[rSCAN] LiIBr2 in P63/mmc, No. 194 (remark: doubtful: it includes the strain energy of another functional's geometry): E_form = -1.0 eV atom⁻¹